Calculated properties

With DFT-r2SCAN, we obtain for LiTlO2 (lithium thallium oxide) (I4_1/amd) a density of 8.46 g/cm³ and a cohesive energy of 3.57 eV/atom.
Calculations on VRh6GaH2 (vanadium rhodium gallium hydride) (Fm-3m) with DFT-r2SCAN yield a density of 10.80 g/cm³, a cohesive energy of 4.78 eV/atom and a states at Fermi level of 0.42 per eV per atom.
With r2SCAN+rVV10, we obtain for RbPbCl3 (Pnma) a density of 4.44 g/cm³, an energy above competing phases of 14 meV/atom and a cohesive energy of 3.38 eV/atom.
Calculations on MgBe2H6 (magnesium beryllium hydride) (I4/mcm) with DFT-r2SCAN yield a density of 1.16 g/cm³, an energy above competing phases of 69 meV/atom and a cohesive energy of 2.67 eV/atom.
With DFT-PBEsol, we obtain for KPb4S5 (potassium lead sulfide) (I4/m) a density of 6.68 g/cm³ and a states at Fermi level of 0.44 per eV per atom.
With DFT-PBE, we obtain for Ni3Ru2Re2O12 (nickel ruthenium rhenium oxide) (C2/m) a density of 7.83 g/cm³, an energy above competing phases of 125 meV/atom, a cohesive energy of 5.35 eV/atom and a states at Fermi level of 0.35 per eV per atom.
With DFT-r2SCAN, we obtain for LaPtBe intermetallic (P6_3/mmc) a density of 9.26 g/cm³, an energy above competing phases of 77 meV/atom, a cohesive energy of 5.28 eV/atom and a states at Fermi level of 0.60 per eV per atom.
Calculations on ThH2Br2 (R-3m) with optB86b-vdW yield a density of 6.72 g/cm³ and an energy above competing phases of -54 meV/atom.
With DFT-r2SCAN, we obtain for Na2BaSnTe4 (sodium barium tin telluride) (I-42m) a density of 4.92 g/cm³ and a cohesive energy of 3.13 eV/atom.
Calculations on Nb4ZnGaC2 (P-6m2) with DFT-r2SCAN yield a density of 7.59 g/cm³, an energy above competing phases of 45 meV/atom, a cohesive energy of 6.18 eV/atom and a states at Fermi level of 0.37 per eV per atom.
With DFT-PBE, we obtain for ScNiGe (scandium nickel germanide) (Pnma) a density of 6.21 g/cm³, a cohesive energy of 5.02 eV/atom and a states at Fermi level of 0.48 per eV per atom.
With DFT-r2SCAN, we obtain for ThO (thorium oxide) (Fm-3m) a density of 12.55 g/cm³, an energy above competing phases of 336 meV/atom, a cohesive energy of 7.20 eV/atom and a states at Fermi level of 0.39 per eV per atom.
Calculations on ScI3 (R-3) with r2SCAN+rVV10 yield a density of 4.66 g/cm³ and a cohesive energy of 3.58 eV/atom. Experiment gives it a density of 4.7 g/cm³ and a cohesive energy of 3.23 eV per atom (heats of formation).
With r2SCAN+rVV10, we obtain for KOs2O5(OH) (C2) a density of 6.45 g/cm³, an energy above competing phases of 40 meV/atom and a cohesive energy of 5.03 eV/atom.
With DFT-r2SCAN, we obtain for NiOs2Ir2 (I4/mmm) (no spin) a density of 20.35 g/cm³, a cohesive energy of 6.97 eV/atom and a states at Fermi level of 1.019 per eV per atom.
With DFT-r2SCAN, we obtain for NiRh2S4 (nickel rhodium sulfide) (Fd-3m) a density of 5.78 g/cm³, an energy above competing phases of -3 meV/atom, a cohesive energy of 4.50 eV/atom and a states at Fermi level of 0.55 per eV per atom.
Calculations on Hf2Zr3Ir3H (P63/mcm) with DFT-r2SCAN yield a density of 12.86 g/cm³, an energy above competing phases of 62 meV/atom, a cohesive energy of 6.73 eV/atom and a states at Fermi level of 0.83 per eV per atom.
Calculations on LiCuAl2 intermetallic (P-3m1) with DFT-r2SCAN yield a density of 3.60 g/cm³, an energy above competing phases of -1 meV/atom, a cohesive energy of 3.41 eV/atom and a states at Fermi level of 0.20 per eV per atom.
With DFT-PBE, we obtain for HfGeO4 (I41/amd) a density of 7.30 g/cm³, an energy above competing phases of -7 meV/atom and a cohesive energy of 6.31 eV/atom.
With optB86b-vdW, we obtain for Ba2SbI (R-3m) a density of 4.87 g/cm³ and an energy above competing phases of -16 meV/atom.
Calculations on Ag2S (Cmcm) with DFT-r2SCAN yield a density of 6.73 g/cm³, an energy above competing phases of -46 meV/atom and a cohesive energy of 3.02 eV/atom. Experiment gives Ag2S (P21/c) a cohesive energy of 3.03 eV per atom (heats of formation). Experiment gives Ag2S (acanthite, P21/c) a density of 7.2 g/cm³ (printed as specific gravity).
Calculations on Ca2Sb (calcium antimonide) (I4/mmm) with DFT-PBE yield a density of 3.51 g/cm³, an energy above competing phases of -6 meV/atom, a cohesive energy of 3.06 eV/atom and a states at Fermi level of 0.20 per eV per atom. As measured, Ca2Sb (I4mm) has a density of 3.65 g/cm³ (single crystal).
Calculations on LiOsWO6 (Pbcn) with r2SCAN+rVV10 yield a density of 8.27 g/cm³ and a cohesive energy of 5.80 eV/atom.
Calculations on Cs2PtSb2 (Cmmm) with DFT-PBE yield a density of 5.81 g/cm³, an energy above competing phases of 39 meV/atom, a cohesive energy of 2.93 eV/atom and a states at Fermi level of 0.78 per eV per atom.